compound  symmetry  theory  remark  K/μ  longitudinal wave velocity [km/s]  shear-wave speed cs [km/s]  Debye sound velocity vD [km/s]  Debye temp. [K]  minimum lattice thermal conductivity [W/m-K]
Li4MnSn2Se7  Cc  r²SCAN+rVV10  -  2.54  3.51  1.78  2.00  203  0.46
Sr2LaSnO  P4/mmm  r²SCAN+rVV10  metallic, and in good metals electrons carry most of the heat  1.50  4.44  2.64  2.92  293  0.61